LaIrBiO6 (lanthanum iridium bismuth oxide) in #163, on the lattice of LaIrSbO6 | MS-B86bl | magnetic moment 0.11 μ_B/atom
C13H8Br2INO in P-1 | r2SCAN+rVV10 | average Bader charge of C 0.11 e | average Bader charge of H 0.15 e | average Bader charge of O -1.21 e | average Bader charge of N -1.34 e | average Bader charge of I 0.13 e | average Bader charge of Br -0.08 e